DFT results

Task: estimate the r2SCAN result for rhombohedral MgPb₃S₃Se (No. 160) (+4.5% biaxial strain in the (0001) plane).
Answer: calculated E_g 0.88 eV

Task: estimate the LDA+U result for rhombohedral O₂Pt (No. 166).
Answer: softest optical mode frequency at q = 0 (negative if unstable) 526.4 cm^-1

Q: What does r2SCAN give for aurostibite (AuSb₂)?
A: The color coordinate L* is 83, the CIELAB a* is 1, the b* value is -2 and the CIELAB chroma is 2.

Q: What does r²SCAN with HSE06 band edges give for interstitial H in Be2Ge2As3P (C2) (in the growth that favours it most)?
A: The E_form at the VBM (q = +1) is 1.33 eV and the E_form at the VBM (q = -1) is 3.19 eV.